Calculated properties

- orthorhombic Y2W3O12 in No. 60, Nb incorporated on the W sublattice, Wyckoff position 8d at (0.14, 0.11, 0.38): r2SCAN with HSE06 band edges ZPL energy for electron capture by the 0 charge state 4.62 eV, structural relaxation energy after a defect of charge 0 captures an electron 0.98 eV, mean phonon energy Eph for capture of an electron by the 0 charge state 60 meV, Huang–Rhys factor (lower bound) for electron capture in the 0 charge state 16.4, classical barrier height Eb for radiationless electron capture at defect charge 0 3.36 eV, emission peak energy for radiative electron capture in charge state 0 3.63 eV
- Nb2PS10 in P21212, S vacancy, site 4c at 0.17 0.11 0.6: r2SCAN+rVV10 with HSE06 band edges (remark: From another starting structure this defect rearranged the whole cell, so a lower form exists, its energies are upper limits, and its levels may be wrong) no-phonon line energy for hole trapping by the defect in charge state -1 2.14 eV, dFC (hole capture, initial charge state -1) 0.11 eV, mean phonon energy of the q → q + 1 hole-capture transition with q = -1 39 meV, Huang–Rhys factor S (lower bound, hole capture, q = -1) 2.8, classical hole capture barrier from the configuration coordinate diagram (initial charge -1) 9.46 eV, photoluminescence peak energy for radiative recombination of a valence-band hole with the defect in charge state -1 2.03 eV
- Ca2PtSnO6 in No. 14, vanadium incorporated on the Sn sublattice: r2SCAN with HSE06 band edges no-phonon line energy for hole trapping by the defect in charge state 0 1.38 eV, dFC (hole capture, initial charge state 0) 0.37 eV, mean phonon energy of the q → q + 1 hole-capture transition with q = 0 66 meV, Huang–Rhys factor S (lower bound, hole capture, q = 0) 5.7, classical hole capture barrier from the configuration coordinate diagram (initial charge 0) 0.68 eV, photoluminescence peak energy for radiative recombination of a valence-band hole with the defect in charge state 0 1.01 eV
- Sr5Ge2N6 in No. 15, C incorporated on the N sublattice, crystallographic site 8f, atomic coordinates (0.22, 0.07, 0.44): r2SCAN with HSE06 band edges no-phonon line energy for hole trapping by the defect in charge state -1 1.44 eV, dFC (hole capture, initial charge state -1) 0.61 eV, mean phonon energy of the q → q + 1 hole-capture transition with q = -1 48 meV, Huang–Rhys factor S (lower bound, hole capture, q = -1) 12.6, classical hole capture barrier from the configuration coordinate diagram (initial charge -1) 0.28 eV, photoluminescence peak energy for radiative recombination of a valence-band hole with the defect in charge state -1 0.83 eV